{"formula": "BaPt2Te3", "sg": "P41212", "xc": "DFT-PBE", "unit cell volume (24 atoms) [Å³]": 806.8}
{"formula": "MgCu4P2", "sg": "P42/mnm", "xc": "PET-OMAD-S (machine-learned potential)", "unit cell volume [Å³]": 185.7, "number of formula units Z": 2}
{"formula": "KAsH", "sg": "P1", "xc": "PET-MAD-S 1.6 (machine-learned potential)", "unit cell volume (Z = 2) [Å³]": 165.5}
{"formula": "CaHgNi4", "sg": "F-43m", "xc": "HSEsol", "remark": "doubtful: the cells may be in different spin or electronic states, so their differences needn't come from the stated change", "unit cell volume [Å³]": 335.6, "number of atoms in the cell": 24}
{"formula": "LaB2O4Br", "sg": "P-1", "xc": "DFT (r2SCAN)", "unit cell volume (16 atoms) [Å³]": 225.9, "volume per atom [Å³]": 14.12}
{"formula": "Pt11Ge6", "sg": "Amm2", "xc": "DFT-PBEsol", "unit cell volume [Å³]": 537.2, "number of formula units Z": 2, "volume per atom [Å³]": 15.80}
{"formula": "WNb2", "sg": "Fmmm", "xc": "DFT-PBEsol", "unit cell volume [Å³]": 201.2, "number of atoms in the cell": 12}
{"formula": "Pb2FeN2", "sg": "I4/mmm", "xc": "rev-vdW-DF2", "unit cell volume (Z = 2) [Å³]": 188.5}
{"formula": "magnesium telluromolybdate (MgMoTeO6)", "sg": "P312", "xc": "DFT-PBEsol", "unit cell volume (9 atoms) [Å³]": 106.7}
{"formula": "TaW2MoN6", "sg": "Cmcm", "xc": "DFT-PBEsol", "unit cell volume (Z = 4) [Å³]": 435.2}
{"formula": "molybdenum(III) oxide (Mo2O3)", "sg": "Pbca", "xc": "r²SCAN+U", "unit cell volume [Å³]": 473.2, "number of atoms in the cell": 40, "volume per atom [Å³]": 11.83}
{"formula": "PbSbTe3", "sg": "P21/m", "xc": "DFT (LDA)", "unit cell volume (Z = 2) [Å³]": 308.5}
{"formula": "3C-silicon carbide", "xc": "DFT (LDA)", "unit cell volume (Z = 4) [Å³]": 81.06}
{"formula": "potassium chlorate (KClO3)", "sg": "P213", "xc": "DFT-PBE", "unit cell volume [Å³]": 398.2, "number of formula units Z": 4, "volume per atom [Å³]": 19.91}
{"formula": "VTiCN", "sg": "R-3m", "xc": "DFT (r2SCAN)", "unit cell volume (hexagonal axes) [Å³]": 222.3, "number of formula units Z": 6}
{"formula": "CuSn4", "sg": "Ccce", "xc": "DFT (r2SCAN)", "unit cell volume (20 atoms) [Å³]": 479.6, "volume per atom [Å³]": 23.98}
{"formula": "Mg7H12F2", "sg": "P21/c", "xc": "DFT (r2SCAN)", "unit cell volume [Å³]": 428.8, "number of formula units Z": 2, "volume per atom [Å³]": 10.21}
{"formula": "MoV3Se8", "sg": "C2/m", "xc": "DFT (LDA)", "unit cell volume [Å³]": 442.5, "number of atoms in the cell": 24}
{"formula": "Sr4SnP", "sg": "P4/mmm", "xc": "DFT (LDA)", "unit cell volume (Z = 1) [Å³]": 207.3}
{"formula": "Ba2MoWO8", "sg": "I-4", "xc": "DFT-PBEsol", "unit cell volume (24 atoms) [Å³]": 393.4}
{"formula": "NaLi2Au2", "sg": "P4/mbm", "xc": "DFT (r2SCAN)", "unit cell volume (Z = 2) [Å³]": 171.7}
{"formula": "LiAg2", "sg": "Fd-3m", "xc": "MACE-MPA-0 (machine-learned potential)", "unit cell volume (24 atoms) [Å³]": 487.3, "volume per atom [Å³]": 20.30}
{"formula": "NaLi3O2", "sg": "P-4m2", "xc": "PET-MAD-S 1.6+D3(BJ) (machine-learned potential)", "unit cell volume (6 atoms) [Å³]": 55.66}
{"formula": "Cr3V2O10", "sg": "P1", "xc": "r²SCAN+U", "unit cell volume (Z = 2) [Å³]": 294.0}